Q: What does rev-vdW-DF2 give for lanthanum arsenate (I41/a)?
A: The volume of the conventional unit cell is 321.8 Å³ and the number of formula units Z is 4.

Q: What does PBEsol give for CoFeCuSrF8 (Cmm2)?
A: The volume of the conventional unit cell (24 atoms) is 320.3 Å³ and the volume per atom is 13.35 Å³.

Task: estimate the r²SCAN+rVV10 result for SrTa2O6 (Pnma).
Answer: volume of the conventional unit cell 469.4 Å³ and number of formula units Z 4

Q: What does PBEsol give for Ba4As2ClBr (P2/m)?
A: The volume of the conventional unit cell is 289.3 Å³, the number of formula units Z is 1 and the volume per atom is 36.16 Å³.